Computed values

r²SCAN+rVV10 gives a (010) slab of Cs2Cd3Te4 (Ibam) a surface energy of 0.32 J/m².
r2SCAN gives Rh5ZnGa4 (P4/mmm) a plasma frequency of 4.68 eV, a rms Fermi velocity of 7.61 ×10⁵ m/s, a resistivity times mean free path of 20.2 ×10⁻¹⁶ Ω m², a lowest plasma frequency of 4.29 eV, a highest plasma frequency of 4.86 eV and a resistivity times mean free path along best axis of 18.9 ×10⁻¹⁶ Ω m².
SevenNet-l3i5 (machine-learned potential) predicts that the Ge_Si⁰ defect (site 7 of 7) in Ti3WGeSi7 (P2) (36-atom cell, from the pure elements) has a formation energy of 0.39 eV.
r2SCAN predicts that Ti2Au8Zn (C2/m) has a wavelength (dip in reflectance) of 560 nm and a reflectance (dip in reflectance) of 50 %.